DFT-r2SCAN predicts that YScGa6 (P4/mmm) has an energy of formation of -0.52 eV/atom. DFT-r2SCAN predicts that ZrPt₉Zn₂ (#123) has a colour CIELAB (L*) of 83, a colour CIELAB (a*) of -4, a colour CIELAB (b*) of -4 and a colour CIELAB (C*) of 6.